SrBi2O4 in I4_1 by r2SCAN => formation energy relative to the convex hull 113 meV atom⁻¹, cohesive energy Ec 4.27 eV/atom, theoretical density 7.21 g/cm³, SOC-corrected formation energy -1.627 eV/atom; vs experiment: SrBi2O4 (C2/m): density = 7.392 g/cm³ (from XRD lattice parameters)
Li2Ag4P6O18·2H2O in P-1 by r2SCAN => formation energy relative to the convex hull 15 meV atom⁻¹, cohesive energy Ec 4.61 eV/atom, theoretical density 3.67 g/cm³